LiDyS2 in R-3m; r²SCAN; hole mass (in the ab plane) 2.2 m_e; hole mass (along c) 0.45 m_e